First-principles data

formula  space group  functional  enthalpy of mixing ΔH_mix from the P2/m end members SrCaSn2Te4 and SrCaPb2Te4 [meV atom⁻¹]
Sr2Ca2SnPb3Te8  C2/m  HSE06  -0.900